EAM (force field) gives Au₂Ni (I4/mmm, No. 139) a volume of the unit cell (Z = 2) of 90.30 Å³ and a volume per atom of 15.05 Å³. PBE gives FePd (Pm-3m) (remark: not the ground state) a cell volume V of 28.33 Å³, a number of formula units Z of 1 and a volume per atom of 14.17 Å³. LDA predicts that CsIrS₂ (P-3m1, No. 164) has a cell volume V of 85.82 Å³ and a number of formula units Z of 1. SevenNet-0 (machine-learned potential) gives Al₃As₂Sb (P3m1, No. 156) a unit-cell volume (6 atoms) of 153.2 Å³.